Fe2CoAlC (P4/mmm) by DFT (r2SCAN) => DOS at the Fermi level 0.59 per eV per atom
R-3c Ba3W2O9(01-12) covered by Fm-3m Au(110) by r²SCAN+rVV10 => shortest film–substrate distance 2.22 angstrom, interface dipole (ID) 0.837 eV
Sc3Ir2Ga3 (P-62m) by DFT (r2SCAN) => modulus of the gallium nuclear quadrupole coupling e²Qq/h 26.6 MHz, Ga NQR frequency ν_NQR (highest line) 14.5 MHz
Lu2NiAg(0 0 1) slab (P4/mmm), spin-unpolarized by DFT (r2SCAN) => surface energy γ 1.18 J m-2
AgCuPtO4 (C2/m), at 600 K by DFT (r2SCAN) => κ-weighted median phonon group velocity for transport along the least conductive direction 1.4 km s⁻¹, median τ of heat-carrying phonons along the direction of lowest κ 4.3 ps
InGaSSe (R3m), ε_biax = -2% in the (0001) plane by PET-OMat-S+D3(BJ) (machine-learned potential) => mean atomic volume 24.4 Å³/atom
K2Gd4Cu4S9 (C2/m) by DFT (r2SCAN) => formation enthalpy -1.63 eV/atom
BiMgO2F (P4mm), holes by r²SCAN with spin–orbit coupling => S at carrier concentration 1e+18 cm⁻³ and T = 600 K 830 uV/K, S at carrier concentration 1e+19 cm⁻³ and T = 600 K 631 uV/K, S at carrier concentration 1e+20 cm⁻³ and T = 600 K 434 uV/K, S at carrier concentration 1e+21 cm⁻³ and T = 600 K 242 uV/K
Ca2NiC2 (C2/c) by DFT (r2SCAN) => G 23.9 GPa, modulus of elasticity 63.8 GPa, ν 0.34, ρ_calc 3.17 g/cm³, K 60.2 GPa
La4SiAs2Se (P2/m), Bi substituting for Si, 1 in 4 by DFT (PBEsol) => substitutional energy -0.90 eV
MgHgTe2 (R3m), temperature: 300 by Boltzmann equation in PET-MAD, on a structure that the potential relaxed and DFT didn't => off-diagonal fraction κ_OD/κ_L at 300 K (phonon Boltzmann transport, MLFF) 3.12 %, relative contribution of four-phonon processes to the scattering of heat-carrying modes at 300 K, from the Boltzmann transport equation with a machine-learned potential 28.9 %, phonon mean free path at 50% cumulative lattice thermal conductivity at 300 K (BTE, machine-learning potential) 63.1 nm, lattice contribution to the a-axis thermal conductivity at 300 K (MLFF + BTE) 2.59 W/mK, lattice thermal conductivity along the b axis at 300 K from the Boltzmann transport equation with a machine-learning potential 2.59 W/mK, lattice thermal conductivity along [001] at 300 K obtained by solving the BTE with MLIP force constants 2.04 W/mK
HgZnSeS (R3m) by HSE06 with spin–orbit coupling => Seebeck coefficient S (undoped, DOS scattering, 900 K) -650 uV/K